InGa3N4 (P3m1) was studied in r²SCAN, where its cell volume equals 99.13 Å³ and its number of formula units Z equals 1.
Within r2SCAN+rVV10, CdCN₂ (No. 122) is found to have a unit cell volume (32 atoms) of 513.3 Å³ and a volume per atom of 16.04 Å³.
Within PBEsol, Ni₃ZnS₄ (No. 215) is found to have a cell volume V (8 atoms) of 125.7 Å³ and a volume per atom of 15.71 Å³.
Bi₃In₂Ba₃Sb (No. 8) was studied in r²SCAN, where its unit cell volume equals 695.1 Å³ and its number of formula units Z equals 2.
Ir₃MoTa₄ (No. 139) was studied in PET-OMat-S (machine-learned potential), where its unit cell volume (Z = 2) equals 264.6 Å³ and its volume per atom equals 16.53 Å³.
Within PET-OMAD-S (machine-learned potential), Y₂GaScN₄ (No. 65) is found to have a conventional cell volume (16 atoms) of 202.1 Å³.
Sn₃Se₄Te₂ (No. 156) was studied in HSE06+D3(BJ), where its unit-cell volume equals 237.2 Å³ and its number of formula units Z equals 1.
Within r²SCAN, Ca2Rh2In (P4/mbm) is found to have a unit-cell volume (Z = 2) of 214.9 Å³.
Within HSE06, chernovite (YAsO₄) is found to have a unit-cell volume (24 atoms) of 314.2 Å³.
Within r²SCAN, Mn₅Si₂ (No. 92) is found to have a unit cell volume (Z = 8) of 716.2 Å³.
Within r²SCAN, TaNa₃S₄ (No. 217) is found to have a conventional cell volume (Z = 2) of 364.5 Å³.
Within vdW-DF-C09, Hf₂CN₄ (No. 164) is found to have a unit cell volume of 85.24 Å³, a number of atoms in the cell of 7 and a volume per atom of 12.18 Å³.